Simulation summary

Within GGA-PBEsol, VRe (space group Pm-3m) is found to have a conventional cell volume of 27.14 Å³ and a number of formula units Z of 1.
Within r²SCAN, triclinic Ta5MoC5 (space group P1) is found to have a conventional cell volume (Z = 1) of 130.4 Å³ and a volume per atom of 11.85 Å³.
Within r²SCAN, monoclinic Y8FeGa2 (space group C2/m) is found to have a conventional cell volume of 579.2 Å³ and a number of formula units Z of 2.
Within LDA, cubic Li2Mg (space group Fd-3m) is found to have a conventional cell volume of 446.8 Å³ and a number of formula units Z of 8.
In2AlSe4 (space group I-4) was studied in MS-B86bl, where its conventional cell volume equals 429.8 Å³, its number of formula units Z equals 2 and its volume per atom equals 30.70 Å³.
Within MS1, tetragonal ZrTa2Nb3 (space group P4/mmm) is found to have a conventional cell volume (6 atoms) of 111.3 Å³.
tetragonal TiGeO4 (space group I-4m2) was studied in r2SCAN+rVV10, where its conventional cell volume (Z = 2) equals 130.9 Å³.
orthorhombic GeSiC (space group Ima2) was studied in PET-OMAD-S (machine-learned potential), where its conventional cell volume (12 atoms) equals 162.4 Å³.
Co4GaSn3 (space group Pmmm) was studied in PET-OMat-S (machine-learned potential), where its conventional cell volume (8 atoms) equals 118.6 Å³.
Within MACE-MPA-0 (machine-learned potential), monoclinic Sr2HfRuO6 (space group C2/m) is found to have a conventional cell volume of 265.4 Å³, a number of atoms in the cell of 20 and a volume per atom of 13.27 Å³.
Within GGA-PBEsol, hexagonal Cd2Cu2PAs (space group P-6m2) is found to have a conventional cell volume (6 atoms) of 103.7 Å³.
trigonal YSc4AlN6 (space group P3m1) was studied in HSE, where its conventional cell volume (Z = 1) equals 135.7 Å³ and its volume per atom equals 11.31 Å³.